formula & symmetry & method & result \\
\hline
Zn2HgSeTe2 & I-4m2 & PBEsol & cell volume 336.6 Å³; number of formula units Z 2 \\
Cu5Sn2 & #63 & PBEsol & unit-cell volume (28 atoms) 414.1 Å³; volume per atom 14.79 Å³ \\